[DFT (PBE)] MnCoPdNi [Pmmm, #47]: unit cell volume = 50.80 Å³, number of formula units Z = 1, volume per atom = 12.70 Å³
[DFT (r2SCAN)] Mg5ZnTe2SSe3 [P1, #1]: unit cell volume = 326.5 Å³, number of atoms in the cell = 12
[hybrid DFT (HSE06)] potassium tetracyanopalladate(II) [P21/c, #14]: unit cell volume (22 atoms) = 468.8 Å³
[r2SCAN+rVV10] CrH(NH2)2 [C2/c]: unit cell volume (Z = 4) = 255.7 Å³
[r2SCAN+rVV10] Y6TcI10 [P-1, #2]: unit cell volume (Z = 1) = 625.6 Å³
[DFT (r2SCAN)] CaRhAg [Imma, #74]: unit cell volume (12 atoms) = 232.0 Å³
[r2SCAN+rVV10] Au2ZrOSe4 [P21/m]: unit cell volume = 357.4 Å³, number of atoms in the cell = 16
[MS1] B2Al2NAs3 [C2, #5]: unit cell volume = 237.2 Å³, number of formula units Z = 2
[DFT-LDA] In2AlGaSb4 [Pm]: unit cell volume (8 atoms) = 246.3 Å³, volume per atom = 30.79 Å³
[r2SCAN+rVV10] ZnBe2I4Br2 [I-42d]: unit cell volume (36 atoms) = 1116 Å³
[DFT (PBEsol)] MnFePtNi [P4mm, #99] (remark: not the ground state): unit cell volume = 51.04 Å³, number of formula units Z = 1
[r2SCAN+U+rVV10] Mn4NCl5 [I-4]: unit cell volume (Z = 2) = 481.4 Å³, volume per atom = 24.07 Å³